Simulation summary

Calculations on SrZn$_2$As$_2$ (strontium zinc arsenide) (space group P$\bar{3}$m1, No. 164) with r²SCAN with spin–orbit coupling yield a split-off energy Δ$_{so}$ of 0.29 eV, a magnitude of the valence-band spin splitting of 0.00 meV, a valence-band linear Rashba/Dresselhaus spin-splitting coefficient of 0.00 eV Å, a CB spin splitting of 0.00 meV and a conduction band spin splitting parameter α$_c$ of 0.00 eV Å.
With mBEEF, we obtain for 1T-NbS2 (space group P-3m1) (-0.5% uniaxial strain along [0001]) a D(E) averaged from about 0.2 eV below to about 0.2 eV above E$_F$ of 0.603 states/eV per atom and a Fermi-surface average of v$_F$ of 4.490 10⁵ m/s.
With HSE06, we obtain for a Sn-on-Ga substitution ($\mathrm{Sn_{Ga}}$) (next to 1 Ga and 3 Te) in a sheet of ordered GaTe$_{0.5}$S$_{0.5}$ (1/18 substitution) (remark: doubtful) a total magnetic moment per cell of 1 μ_B.
Calculations on the (210) surface of PaVO5 (space group Pma2) with r2SCAN yield a surface ionization energy of 7.23 eV.
With PBEsol, we obtain for VCrP (vanadium chromium phosphide) (space group P$\bar{3}$1m, No. 162) (remark: without LO-TO splitting) a top zone-centre optical mode of 491 cm^-1.
With r2SCAN, we obtain for intermetallic Ca$_4$Ni (space group Ibam, No. 72) a magnetization of 0.004 T and a spin polarization at E$_F$ of 12 %.
Calculations on intermetallic Co$_3$Ni$_8$ (space group C2/m, No. 12) with r2SCAN yield a 3d-projected electron count per Co site in the occupied bands of 7.7, a cobalt 3d band centre (filled states only, Fermi level at zero) of -3.01 eV, a 3d-projected electron count per Ni site in the occupied bands of 8.8 and a nickel 3d band centre (filled states only, Fermi level at zero) of -2.42 eV.
With r²SCAN+rVV10, we obtain for alpha-BiI (space group C2/m) a single-crystal elastic constant C44 of 2.4 GPa, a single-crystal elastic constant C55 of 5.3 GPa, a single-crystal elastic constant C66 of 14.9 GPa, a single-crystal elastic constant C15 of 0.3 GPa, a single-crystal elastic constant C25 of -1.5 GPa and a single-crystal elastic constant C35 of 4.0 GPa.
With r²SCAN+U, we obtain for Cs2 F5 O1 Tl1 V1 (space group I4mm, No. 107) a 3d-projected electron count per V site in the occupied bands of 2.9, a centre of gravity of the occupied V 3d states with respect to the top of the valence band of -3.26 eV, a 2p-projected electron count per O site in the occupied bands of 4.7, a centre of gravity of the occupied O 2p states with respect to the top of the valence band of -3.04 eV, a 2p-projected electron count per F site in the occupied bands of 5.7 and a centre of gravity of the occupied F 2p states with respect to the top of the valence band of -4.04 eV.
With r²SCAN+U, we obtain for LaNiB3O7 (space group Cmme) a formation energy from the elements of -2.79 eV/atom.
With r²SCAN+rVV10, we obtain for glassy S$_{40}$As$_{39}$Se$_{21}$ (remark: a learned potential made the glass; its conductivities tend to be high) a κ$_{min}$ (Cahill-Pohl, 300 K) of 0.30 W/(m·K), a glass-limit thermal conductivity from Cahill's formula for T ≫ Θ$_D$ of 0.30 W/(m·K), a longitudinal acoustic velocity of 2.38 km/s and a shear sound velocity of 1.28 km/s.
With r²SCAN with HSE06 band edges, we obtain for a F-on-O substitution ($\mathrm{F_{O}}$) in ordered inverse spinel Mg$_2$TiO$_4$ (position 8d, fractional coordinates 0.03, 0.26, 0.75, growth limit with the lowest E$_{form}$ for this defect) (remark: further charges may be stable) a charge-state +1 formation energy (E$_F$ at the VB maximum) of -3.77 eV and a charge-state 0 formation energy (E$_F$ at the VB maximum) of 0.15 eV.
With r2SCAN, we obtain for intermetallic Y$_2$CuSn$_6$ (space group Cmmm, No. 65) a ρλ product along the least favorable axis of 50.1 ×10⁻¹⁶ Ω m².
Calculations on the SiO$_2$(110) (I$\bar{4}$2d)/BaSi$_2$O$_5$(100) (Pnma) interface with r²SCAN+rVV10 yield a closest atomic contact across the interface of 1.65 Å.
With HSE06 with spin–orbit coupling, we obtain for valence-band holes in As1 Ca2 Mg1 P1 (space group Cmc2$_1$, No. 36) a Seebeck coefficient (1e+18 cm⁻³ doping, 900 K) of 708 μV K⁻¹, a Seebeck coefficient (1e+19 cm⁻³ doping, 900 K) of 510 μV K⁻¹, a Seebeck coefficient (1e+20 cm⁻³ doping, 900 K) of 316 μV K⁻¹ and a Seebeck coefficient (1e+21 cm⁻³ doping, 900 K) of 149 μV K⁻¹.
With r²SCAN with spin–orbit coupling, we obtain for Ag$_5$BiS$_4$ (silver bismuth sulfide) (space group Immm, No. 71) a magnitude of the valence-band spin splitting of 0.00 meV, a valence-band linear Rashba/Dresselhaus spin-splitting coefficient of 0.00 eV Å, a CB spin splitting of 0.00 meV and a conduction band spin splitting parameter α$_c$ of 0.00 eV Å.
Calculations on the (10-10) surface of CsMgI3 (space group P63/mmc) with r²SCAN+rVV10 yield a surface energy per unit area of 0.16 J/m^2.
Calculations on LaPtSb (space group P63mc) with LDA yield a formation energy from the elements of -1.18 eV/atom.
Calculations on intermetallic ThPt (space group Cmcm, No. 63) with r2SCAN yield a T$_c$ (μ* = 0.10) of 0.14 K and a T$_c$ (μ* = 0.16) of 0.00 K.
Calculations on Cu$_3$P$_{11}$ (copper phosphide) (space group Cm, No. 8) with r2SCAN yield a powder SHG coefficient of 42.0 pm/V, a largest nonlinear optical coefficient d with fundamental and second harmonic polarised in the same direction of 69.9 pm/V and a Miller's rule coefficient Δ of 0.028 pm/V.
With optB88-vdW, we obtain for C1 O1 Te1 (space group R3m, No. 160) (uniaxial strain ∥ [11$\bar{2}$0]: +1%) (remark: doubtful) a directionally averaged hole effective mass (harmonic mean) of 1.496 m₀.
Calculations on CsSrAsBr6 (space group P312) with r²SCAN+rVV10 shifted to the HSE06 gap yield an ordinary refractive index at 589 nm of 2.01 and a refractive index n in the crystallographic c direction at λ = 589 nm of 1.99.
Calculations on C$_{19}$H$_9$F$_6$O$_3$P (space group R$\bar{3}$c, No. 167) with r²SCAN with spin–orbit coupling yield a magnitude of the valence-band spin splitting of 0.00 meV, a valence-band linear Rashba/Dresselhaus spin-splitting coefficient of 0.00 eV Å, a CB spin splitting of 0.00 meV and a conduction band spin splitting parameter α$_c$ of 0.00 eV Å.
With r2SCAN, we obtain for intermetallic Cu$_4$Au$_3$Ga$_4$ (space group P1, No. 1) a small-sphere absorption in water over the 400–700 nm range of 17 μm²/μm³ and a small-sphere absorption in water over the 700–1350 nm range of 1.7 μm²/μm³.
With r2SCAN, we obtain for intermetallic Ta$_3$RuRh$_2$ (space group Imma, No. 74) a plasma frequency of 5.30 eV, a r.m.s. Fermi speed of 4.56 ×10⁵ m/s, a λ × ρ$_0$ of 8.90 ×10⁻¹⁶ Ω m², a lowest free-carrier plasma energy of 4.53 eV, a largest intraband plasma frequency of 5.65 eV and an electrical resistivity times electron mean free path (ρ·λ) for transport along the best axis of 8.08 ×10⁻¹⁶ Ω m².
With r2SCAN, we obtain for Sc$_3$ZnO (scandium zinc oxide) (space group Cmcm, No. 63) a zinc electric field gradient (V$_{zz}$) of 5.85 ×10²¹ V/m², an asymmetry parameter η of the Zn EFG tensor of 0.31, a magnitude of C$_Q$(Zn) of 17.3 MHz, a highest pure quadrupole resonance frequency of zinc of 5.09 MHz, an oxygen electric field gradient (V$_{zz}$) of 1.02 ×10²¹ V/m² and an asymmetry parameter η of the O EFG tensor of 0.16.
Calculations on GeSi2O6 (space group C2/c) with r2SCAN yield an E$_g$ (r2SCAN, no SOC) of 5.40 eV.
Calculations on Co$_{21}$In$_2$B$_6$ (cobalt indium boride) (space group Fm$\bar{3}$m, No. 225) with r2SCAN (remark: metallic, and in good metals electrons carry most of the heat) yield a Pugh ratio (K/G) of 2.84, a longitudinal wave velocity of 5.85 km/s, a transverse elastic wave velocity v$_t$ of 2.86 km/s, an average acoustic velocity of 3.22 km/s, a Θ$_D$ of 443 K and a minimum phonon thermal conductivity of 1.4 W/(m·K).
With HSE06+D3(BJ), we obtain for O3 S1 (space group P2$_1$/c, No. 14) (uniaxial strain ∥ [001]: +1%) a calculated E$_g$ of 7.52 eV.
With r²SCAN+rVV10, we obtain for the (10$\bar{1}$) surface of CaO$_2$ (calcium oxide) (space group C2/c, No. 15) a surface energy per unit area of 0.71 J/m^2.
Calculations on K2PO4 (space group P21/c) with r²SCAN shifted to the HSE06 gap yield a refractive index n for 589 nm light polarised at 5° to the c axis of 1.53, an index of refraction for b-polarized light (589 nm) of 1.55 and a refractive index at 589 nm nearly parallel to a* of 1.60.
With HSE06, we obtain for CsCu2TcCl8 (space group C2/m) a calculated single-spin-channel band gap of 3.33 eV.